When SrZnOS (P63mc) is calculated with r2SCAN+rVV10, the formation energy per atom is -2.03 eV per atom.
When Br5GdZn (P4/n) is calculated with r2SCAN+rVV10, the calculated density is 4.78 g/cm³, the energy above the convex hull of competing phases is 51 meV per atom and the crystal binding energy relative to isolated atoms is 3.50 eV per atom.
When antifluorite sodium telluride is calculated with PBEsol, the calculated density is 3.020 g/cm³, the average nearest-neighbor distance is 3.141 Å, the a is 7.254 Å and the average distance from the Na site to its 4 nearest neighbors is 3.141 Å. As measured, Na2Te (Fm-3m) has a density of 2.93 g/cm³ (fluorite, X-ray) and a = 7.329 Å (antifluorite).
When B2Ba3Hf3O12 (P-62m) is calculated with r2SCAN, the net magnetization is 0.00 μB per atom.